trigonal Al$_3$Co(11$\bar{2}$0) slab (space group #164), 8.4 Å slab by HSE06 → DOS within ~0.2 eV of E$_F$ 0.303 states/eV per atom, near-E$_F$ spin polarization -2.03 %, highest spin moment of any atom 1.699 μ_B
tetragonal ordered PbS$_{0.2}$Se$_{0.8}$ (space group #139) by SCAN → calculated electronic band gap 0.55 eV
monoclinic Pt$_6$La$_2$Ge (space group #12) by r2SCAN → abs. cross section per particle volume (small sphere in water, 400–700 nm) 15 μm²/μm³, abs. cross section per particle volume (small sphere in water, 700–1350 nm) 4.1 μm²/μm³
tetragonal VNa$_2$RbS$_4$ (space group #121) by r²SCAN+rVV10 → electric field gradient V$_{zz}$ at Rb -1.91 ×10²¹ V/m², asymmetry parameter η of the Rb EFG tensor 0.00, abs(C$_Q$) for Rb 6.17 MHz, highest nuclear quadrupole resonance frequency of rubidium 3.08 MHz, electric field gradient V$_{zz}$ at Na 1.47 ×10²¹ V/m², asymmetry parameter η of the Na EFG tensor 0.00
hexagonal hafnium disulfide (HfS$_2$) (space group #194) by HSE06+D3(BJ) → calculated electronic band gap 0.89 eV; vs experiment: HfS2 (P-3m1): band gap 1.9 eV
tetragonal SnCo$_2$Zr (space group #139) by vdW-DF-cx → magnetic moment per atom 0.51 μB per atom; vs experiment: SnCo2Zr (Fm-3m): saturation moment per atom 0.378 μB (at 4.2 or 5 K)
hexagonal InCu$_5$ (space group #189) by r²SCAN with the coupling to phonons → linear specific heat coefficient γ$_{el}$ (r2SCAN, incl. any SOC correction) 4.87 mJ/(mol K²)
monoclinic barium hexachloroplatinate (BaPtCl$_6$) (space group #15), interstitial chlorine (Cl$_{\mathrm{i}}$), assuming phase equilibrium with the bulk decomposition products by r²SCAN+rVV10 with HSE06 band edges → E$_{form}$ at the VBM (q = +1) 0.43 eV, E$_{form}$ at the VBM (q = 0) 2.20 eV, E$_{form}$ at the VBM (q = -1) 4.34 eV
yttrium orthoaluminate perovskite, hole transport by r²SCAN+SOC → peak thermoelectric power factor per relaxation time at 300 K 18 ×10¹⁰ W/(m K² s), peak thermoelectric power factor per relaxation time at 600 K 30 ×10¹⁰ W/(m K² s), peak thermoelectric power factor per relaxation time at 900 K 32 ×10¹⁰ W/(m K² s)
Co2FeS4 (space group Fd-3m) by r2SCAN → electric field gradient V$_{zz}$ at Co -2.15 ×10²¹ V/m², asymmetry parameter η of the Co EFG tensor 0.10, abs(C$_Q$) for Co 21.8 MHz, highest nuclear quadrupole resonance frequency of cobalt 4.66 MHz, electric field gradient V$_{zz}$ at Fe 13.3 ×10²¹ V/m², asymmetry parameter η of the Fe EFG tensor 0.00
NbFeGe (space group Amm2) by r2SCAN → Fermi-level density of states 0.52 per eV per atom
tetragonal AcSF (space group #129), substitutional bromine impurity at the sulfur site (BrS), optimal growth conditions for forming the defect by r²SCAN with HSE06 band edges (remark: Its formation energy is below zero at every Fermi level, so either the crystal takes up this defect in bulk, or a competing phase that would limit it isn't listed) → defect formation enthalpy with the Fermi energy at midgap -1.58 eV
cubic SnCoMn$_2$ (space group #216) by HSE06 → lowest q = 0 optical phonon frequency ν$_{opt}$ (minus sign if imaginary) 136.9 cm^-1
Li2Sc2NpS6 (space group C2/m) by r2SCAN → magnetic moment per atom 0.00 μB per atom
monoclinic ordered MoS$_{1.75}$Se$_{0.25}$ (space group #8) by r²SCAN+D3(BJ) → D$_{calc}$ 5.219 g cm⁻³, average distance from each atom to its closest neighbor 2.409 angstrom, cell parameter along the b axis 3.185 angstrom, lattice parameter c 5.514 angstrom, angle β between the conventional lattice vectors a and c 102.5 degrees, average Mo-site bond length (6 nearest neighbors) 2.416 angstrom
orthorhombic Al$_6$Fe$_6$Sc (space group #71) by r2SCAN → elastic constant C$_{44}$ 51.8 GPa, elastic constant C$_{55}$ 107 GPa, elastic constant C$_{66}$ 58.8 GPa
Mg14FeAlO16 (space group Pmmm) by r²SCAN+U → electric field gradient V$_{zz}$ at Fe -8.25 ×10²¹ V/m², asymmetry parameter η of the Fe EFG tensor 0.55, electric field gradient V$_{zz}$ at Al -4.35 ×10²¹ V/m², asymmetry parameter η of the Al EFG tensor 0.62, abs(C$_Q$) for Al 15.4 MHz, highest nuclear quadrupole resonance frequency of aluminum 4.35 MHz
C16H17IN2O3 (space group P-1) by r²SCAN+rVV10 → electron DOS mass m$_{de}$ 5.1 m₀, effective density of states in the conduction band at 300 K 2.9e+20 per cm³, energy of the next conduction band above the lowest one 0.00 eV, effective mass (holes) 16 m₀, m$_{dh}$* 12 m₀, N$_v$ at 300 K 1.1e+21 per cm³
rhombohedral PaRbSe$_2$ (space group #166) by r²SCAN+rVV10 → average volume per atom 30.5 Å³/atom
triclinic Au$_5$Er$_2$F$_{21}$ (space group #2) by r2SCAN → energy spacing of the two uppermost valence bands 0.00 eV
triclinic EuMoP$_2$O$_8$ (space group #2) by HSE06 → calculated band gap in one spin channel 5.55 eV
orthorhombic Ru$_4$Si$_3$ (space group #62), temp. 600 K by r2SCAN → median phonon mean free path for heat conduction 9.4 nm, v$_{median}$ of heat-carrying phonons 3.1 km s⁻¹, median lifetime of heat-carrying phonons 2.6 ps
orthorhombic Bi$_2$In$_4$Mg (space group #65) by r²SCAN+rVV10 → electric field gradient V$_{zz}$ at Mg 1.33 ×10²¹ V/m², asymmetry parameter η of the Mg EFG tensor 0.19, abs(C$_Q$) for Mg 6.42 MHz, highest nuclear quadrupole resonance frequency of magnesium 1.91 MHz, electric field gradient V$_{zz}$ at Bi 42.4 ×10²¹ V/m², asymmetry parameter η of the Bi EFG tensor 0.14
Ca5MgTe6 (space group C2/m) by SevenNet-l3i5 (machine-learned potential) → incompressibility 36 GPa